[DFT (r2SCAN)] InAsS2Se2 [C2]: cell volume V = 338.7 Å³, number of formula units Z = 2
[vdW-DF3-opt2] orthorhombic GeS [Pca2_1, no. 29]: cell volume V = 166.7 Å³, number of atoms in the cell = 8
[DFT (PBEsol)] NaLi2S3 [Amm2]: cell volume V = 442.3 Å³, number of formula units Z = 4
[DFT-LDA] orthorhombic HgCd2S2Se [Imm2, no. 44]: cell volume V = 301.1 Å³, number of formula units Z = 2
[r2SCAN+rVV10] Cr2OSBr2 [Pmmn]: cell volume V = 242.3 Å³, number of atoms in the cell = 12, volume per atom = 20.19 Å³
[DFT (r2SCAN)] LiNiSn [Cmcm]: cell volume V = 189.4 Å³, number of atoms in the cell = 12
[DFT (r2SCAN)] triclinic CaZnUO5 [P-1, no. 2]: cell volume V = 229.0 Å³, number of atoms in the cell = 16
[hybrid DFT (HSE06)] tetragonal Ag2ZnBr4 [I-4, no. 82]: cell volume V = 437.5 Å³, number of formula units Z = 2
[r2SCAN+rVV10] tetragonal KSn2Br5 [I4/mcm, no. 140]: cell volume V = 984.6 Å³, number of formula units Z = 4
[PET-OMat-S (machine-learned potential)] Co3Ag2PdSb6 [R-3]: cell volume V (hexagonal axes) = 717.0 Å³, number of formula units Z = 3
[PET-OMat-S (machine-learned potential)] trigonal ZrWC [P3m1, no. 156]: cell volume V = 43.38 Å³, number of atoms in the cell = 3
[DFT (PBEsol)] tetragonal ScNbO4 [P-4m2, no. 115]: cell volume V = 62.53 Å³, number of atoms in the cell = 6, volume per atom = 10.42 Å³
[DFT (r2SCAN)] 321 phase Nb3CAs2: cell volume V (Z = 2) = 185.0 Å³
[DFT (r2SCAN)] gamma-ZrNiH3: cell volume V (Z = 4) = 157.6 Å³
[DFT-LDA] InBPAs [Ima2]: cell volume V (32 atoms) = 588.1 Å³
[DFT (r2SCAN)] tetragonal Sr2ScTaO6 [P4/mmm, no. 123]: cell volume V = 133.7 Å³, number of formula units Z = 1, volume per atom = 13.37 Å³
[DFT-LDA] CaSc2SnO6 [R3]: cell volume V (hexagonal axes, Z = 3) = 357.6 Å³
[MACE-MPA-0+D3(BJ) (machine-learned potential)] orthorhombic Ba2Pd2SeS3 [Ima2, no. 46]: cell volume V = 813.4 Å³, number of atoms in the cell = 32
[DFT (r2SCAN)] MgZn2-type TmOs2: cell volume V (Z = 4) = 209.2 Å³
[DFT (PBE)] rhombohedral Na2BiVO6 [R3, no. 146]: cell volume V (hexagonal axes, 30 atoms) = 370.6 Å³, volume per atom = 12.35 Å³
[DFT-LDA] In2PAs [P-4m2]: cell volume V = 103.4 Å³, number of formula units Z = 1
[PET-OMat-S+D3(BJ) (machine-learned potential)] orthorhombic AuHSe [Aem2, no. 39]: cell volume V (12 atoms) = 234.8 Å³
[r2SCAN+rVV10] rhombohedral Pd4Cu3H3 [R3, no. 146]: cell volume V (hexagonal axes) = 305.4 Å³, number of atoms in the cell = 30
[DFT (PBEsol)] NiB [Cmcm]: cell volume V = 62.76 Å³, number of formula units Z = 4, volume per atom = 7.845 Å³